{"formula": "Rb₂BiTe₂", "sg": "Cmc2₁, #36", "xc": "r²SCAN+rVV10", "magnitude of the Bi spin magnetic moment with spin-orbit coupling [μB]": 0.17}